r²SCAN predicts that Ga1 Ir1 Nb1 (P$\bar{6}$m2) has a N(E$_{F}$) with SOC of 0.38 per eV per atom.